With r2SCAN with HSE06 band edges, we obtain for a P_Zr center in ordered Hf₀.₅Zr₀.₅O₂ (No. 65) a (+/-) transition level above the valence band of 3.25 eV and a (+/-) transition level below the conduction band of 2.04 eV.
With DFT (r2SCAN), we obtain for the Si_Zr–Cl_O complex in baddeleyite (zirconium dioxide) a (+/-) transition level above the valence band of 4.10 eV.
Calculations on a Co_Mg center in ordered Mg₀.₇₅Hg₀.₂₅S (No. 31) (2a (0, 0.17, 0)) with hybrid DFT (HSE06) yield a (+/0) donor level above the valence band of 0.20 eV and a donor ionization energy (+/0) of 3.02 eV.
Calculations on a P_N center in hexagonal gallium nitride with hybrid DFT (HSE06) yield a (+/0) donor level above the valence band of 0.16 eV and a donor ionization energy (+/0) of 3.04 eV.
With hybrid DFT (HSE06), we obtain for Pm on Cd's site in AgCuCdSiTe4 (I-4) (remark: 4f levels left out) a (+/0) donor level above the valence band of 1.15 eV and a donor ionization energy (+/0) of 0.01 eV.
Calculations on a Cu_Mg center in antifluorite dimagnesium carbide with hybrid DFT (HSE06) yield an acceptor ionization energy (0/-) of 0.24 eV and a (0/-) acceptor level below the conduction band of 1.16 eV.
With DFT (r2SCAN), we obtain for an In_Hf center in non-crystalline La₂Hf₂O₇ (mean across sites) (remark: the same calculation in HSE06 failed its lab check; a learned potential made the glass) an acceptor ionization energy (0/-) of 0.26 eV, a (-/2-) double acceptor level above the valence band of 4.02 eV, a (2-/3-) triple acceptor level above the valence band of 2.96 eV and a (-/3-) transition level above the valence band of 3.49 eV.
With DD-RSH-CAM, we obtain for a Si_Ga center in ordered Ga₀.₇₅Al₀.₂₅Sb (No. 215) a (+/0) donor level above the valence band of 1.09 eV and a donor ionization energy (+/0) of 0.01 eV.